| crystal | symmetry | method | result |
|---|---|---|---|
| NiV2S4 | #12 | PBE | unit cell volume 207.2 Å³; number of atoms in the cell 14; volume per atom 14.80 Å³ |
| MgScPtZn | F-43m | LDA | cell volume V (Z = 4) 258.7 Å³; volume per atom 16.17 Å³ |
| SrIr3Ga2 | P6/mmm | SCAN | unit-cell volume (6 atoms) 102.8 Å³ |
| Cs3K2AgSb2 | R-3m | r2SCAN+D4 | unit cell volume (hexagonal axes, 24 atoms) 990.8 Å³ |
| B2 RhGa | - | vdW-DF-cx | unit cell volume 27.10 Å³; number of atoms in the cell 2 |
| KHCO2 | Cmcm | r2SCAN | cell volume V 273.8 Å³; number of formula units Z 4 |
| Fe4Pd2Pt3 | C2/m | r2SCAN | unit cell volume 253.1 Å³; number of atoms in the cell 18; volume per atom 14.06 Å³ |
| MnCu2Be | P4/mmm | r2SCAN | unit cell volume (4 atoms) 45.16 Å³; volume per atom 11.29 Å³ |
| ordered MgSe0.5S0.5 | #123 | PBEsol | cell volume V (4 atoms) 75.23 Å³; volume per atom 18.81 Å³ |
| ordered Mg0.5Hg0.5Te | #227 | r2SCAN | unit-cell volume 1775 Å³; number of atoms in the cell 64; volume per atom 27.73 Å³ |
| Cs3Ca2Br3Cl4 | #71 | r2SCAN+rVV10 | conventional cell volume 855.1 Å³; number of atoms in the cell 24 |
| InY2AlN4 | #156 | PBEsol | conventional cell volume 123.0 Å³; number of formula units Z 1 |
| Ta3In | P4/mmm | r2SCAN | conventional cell volume 74.92 Å³; number of atoms in the cell 4 |
| ordered Ga0.4Al0.6As | #8 | GFN1-xTB (tight binding) | unit-cell volume (20 atoms) 451.9 Å³ |
| V3AlN | #63 | r2SCAN | unit cell volume 238.4 Å³; number of formula units Z 4 |
| SrCu2O2 | #141 | PET-OMAD-S (machine-learned potential) | cell volume V (20 atoms) 285.1 Å³ |
| ZrTa2Sn | #63 | r2SCAN | unit cell volume 327.5 Å³; number of formula units Z 4 |
| ordered Ga0.5In0.5Bi | #160 | r2SCAN | unit cell volume (hexagonal axes) 423.8 Å³; number of atoms in the cell 12 |
| rock-salt NaBr | - | PBEsol | cell volume 207.0 Å³; number of atoms in the cell 8 |
| Nb3Mo | #123 | r2SCAN | unit cell volume 69.08 Å³; number of atoms in the cell 4 |
| CsFeTaTe4 | #82 | r2SCAN | conventional cell volume (14 atoms) 540.4 Å³; volume per atom 38.60 Å³ |
| Sr2PdGa4Ge3 | #115 | r2SCAN | unit cell volume (Z = 1) 211.5 Å³ |
| InAl4P4As | #82 | r2SCAN | unit cell volume 437.3 Å³; number of formula units Z 2 |
| Tl2TeI6 | #14 | HSE06+D3 | unit-cell volume (Z = 2) 689.4 Å³ |